DFT results

Compound & Space group & Method & Result \\
\hline
Ga$_{4}$SbP$_{3}$ & P6$_{3}$mc, #186 & PET-OMat-S (machine-learned potential) & unit cell volume 367.1 Å³; number of formula units Z 2 \\
KBa$_{4}$Au$_{5}$ & Cmcm, #63 & PBE & volume of the unit cell 1368 Å³; number of formula units Z 4 \\
RbAu$_{2}$PTe$_{4}$ & I222, #23 & HSE06 & cell volume V 587.9 Å³; number of formula units Z 2; volume per atom 36.74 Å³ \\
SrCaMgAl$_{7}$ & P-4m2, #115 & PBEsol & unit-cell volume (Z = 2) 437.6 Å³; volume per atom 21.88 Å³ \\
LaAs & F-43m & SevenNet-0 (machine-learned potential) & conventional cell volume 312.1 Å³; number of atoms in the cell 8; volume per atom 39.02 Å³ \\
cesium dichloroiodate & Pnnm, #58 & r2SCAN+rVV10 & volume of the unit cell (Z = 2) 298.0 Å³ \\
Fe3TlS3 & P63/m & PBE & unit cell volume (Z = 2) 267.8 Å³ \\
ordered Na$_{0.5}$Li$_{0.5}$BaF$_{3}$ & P4/mmm, #123 & r²SCAN & volume of the unit cell 137.0 Å³; number of atoms in the cell 10; volume per atom 13.70 Å³ \\
Cs2AgBiBr6 & Fm-3m & PET-OMat-S (machine-learned potential) & conventional cell volume 1513 Å³; number of atoms in the cell 40; volume per atom 37.83 Å³ \\
platinum & P6$_{3}$/mmc, #194 & r²SCAN & conventional cell volume 61.52 Å³; number of atoms in the cell 4 \\
LiBa$_{3}$CoVO$_{8}$ & P3m1, #156 & r²SCAN & unit cell volume 212.8 Å³; number of atoms in the cell 14 \\
Dy$_{2}$(SO$_{3}$)$_{2}$(SO$_{4}$)·2H$_{2}$O & C2/c, #15 & r²SCAN & unit cell volume 978.6 Å³; number of formula units Z 4 \\
ordered Sn$_{0.125}$Si$_{0.875}$C & P3m1, #156 & PET-OMat-S (machine-learned potential) & volume of the unit cell (16 atoms) 178.8 Å³; volume per atom 11.17 Å³ \\
palladium monogermanide & P2$_{1}$3, #198 & PBE & unit cell volume (8 atoms) 129.4 Å³; volume per atom 16.18 Å³ \\
Cd$_{3}$SnSe$_{5}$ & P1, #1 & r2SCAN+rVV10 & volume of the unit cell 254.7 Å³; number of atoms in the cell 9; volume per atom 28.30 Å³ \\
CsCl-type LuPd & Pm-3m, #221 & optB88-vdW & unit cell volume 40.30 Å³; number of atoms in the cell 2; volume per atom 20.15 Å³ \\
MoNiSi & Pnma, #62 & r²SCAN & cell volume (Z = 4) 150.6 Å³ \\
NiIr7 & Fm-3m & r²SCAN & unit cell volume (32 atoms) 445.0 Å³ \\
Nd$_{3}$Pt$_{3}$Sb$_{4}$ & I-43d, #220 & r2SCAN+rVV10 & cell volume 969.2 Å³; number of atoms in the cell 40 \\
C$_{6}$H$_{7}$N$_{3}$O$_{3}$ & P2$_{1}$2$_{1}$2$_{1}$, #19 & r2SCAN+rVV10 & unit-cell volume (Z = 4) 680.2 Å³; volume per atom 8.950 Å³ \\
SrLiSb & P-6m2, #187 & r²SCAN & cell volume 86.56 Å³; number of formula units Z 1 \\
ZrTiSe$_{4}$ & P2/m, #10 & vdW-DF3-opt2 & volume of the unit cell 138.2 Å³; number of formula units Z 1 \\
MgV$_{2}$Si$_{4}$O$_{10}$(OH)F & P-1, #2 & r2SCAN+U & cell volume 466.0 Å³; number of formula units Z 2 \\
InOBr & Pmmn & r2SCAN+D3(BJ) & unit cell volume 128.3 Å³; number of atoms in the cell 6; volume per atom 21.39 Å³ \\
zinc tin nitride & Ima2, #46 & PET-MAD-S 1.6 (machine-learned potential) & cell volume V 270.2 Å³; number of atoms in the cell 16; volume per atom 16.89 Å³ \\
NaI & Fm-3m & r²SCAN & volume of the unit cell (8 atoms) 270.5 Å³ \\
Hf$_{3}$Sn$_{2}$B$_{3}$ & P-6m2, #187 & PBEsol & unit cell volume (Z = 2) 240.8 Å³ \\
Ag2V3S6Te & P-62m & r²SCAN & cell volume V (Z = 1) 213.0 Å³ \\
ordered PbMg$_{0.5}$Zn$_{1.5}$S$_{3}$ & Pm, #6 & r²SCAN & conventional cell volume 276.7 Å³; number of atoms in the cell 12 \\
NaUN2 & P63/mmc & r²SCAN & volume of the unit cell (Z = 2) 122.5 Å³ \\
zinc-blende AlAs & F-43m & HSE06 & cell volume (8 atoms) 183.7 Å³ \\
C5H7F2N5 & Pnma & r2SCAN+D3(BJ)+SOC & unit cell volume (Z = 4) 669.9 Å³ \\